Ba2Fe2Ti4O13 [C2/m], at 600 K by r²SCAN+U -> 50% thermal conductivity accumulation frequency 61 cm⁻¹, 90% thermal conductivity accumulation frequency 342 cm⁻¹
low-temperature 4H-SrMnO3, absolute temperature 300 K by r²SCAN+U -> 50% thermal conductivity accumulation frequency 101 cm⁻¹, 90% thermal conductivity accumulation frequency 427 cm⁻¹